First-principles data

According to DFT-PBEsol, tetragonal FeGeSr (P4/nmm) (remark: not the ground state) has a conventional cell volume (6 atoms) of 136.0 Å³ and a volume per atom of 22.67 Å³.
According to PET-OMat-S (machine-learned potential), monoclinic NbO8Ti3 (P2/m) has a conventional cell volume (Z = 1) of 133.2 Å³.